Computed values

## Mg3CuAg4 [C222]
PET-OMAD-S (machine-learned potential) results
cell volume (Z = 2): 265.6 Å³
volume per atom: 16.60 Å³

## LaYPd4 [Cmcm]
DFT (r2SCAN) results
unit cell volume: 487.2 Å³
number of atoms in the cell: 24

## Ca2Au2AsSb [P3m1]
DFT (r2SCAN) results
conventional cell volume: 143.3 Å³
number of formula units Z: 1
volume per atom: 23.89 Å³

## zinc blende CdSe
DFT-PBE results
unit cell volume (8 atoms): 241.6 Å³
volume per atom: 30.20 Å³